## Ta4Nb5Pd (space group P4/mmm)
r2SCAN results
volume: 17.7 Å³/atom

## Sc3GaN4 (space group Cmmm), -1% biaxial strain in the (010) plane
PET-OMAD-S (machine-learned potential) results
volume: 10.6 Å³/atom

## BaCaAg2Zn2 (space group P-3m1)
r2SCAN results
volume: 25.5 Å³/atom

## GeSiO4 (space group P21/c)
r2SCAN results
volume: 8.5 Å³/atom

## WMoO6 (space group R3m), at 4 GPa
MACE-MPA-0 (machine-learned potential) results
volume: 14.2 Å³/atom

## NaTbP2S6 (space group P-1)
r2SCAN results
volume: 22.8 Å³/atom

## Rh2Cu3 (space group I4/mmm), at 8 GPa
r2SCAN results
volume: 12.1 Å³/atom

## CdZn4Se3Te2 (space group Cm)
SevenNet-0 (machine-learned potential) results
volume: 27.0 Å³/atom